SnZnCuAgTe4 (space group I-4, no. 82) | r2SCAN | volume of the conventional unit cell: 488.2 Å³ | number of atoms in the cell: 16
SnSiSb2 (space group R3m, no. 160) | r2SCAN+rVV10 | cell volume V (hexagonal axes): 423.8 Å³ | number of atoms in the cell: 12